ScAs3Se4Te2 in Cm by rev-vdW-DF2 => mean distance from the As site to its first shell of neighbours 2.780 Å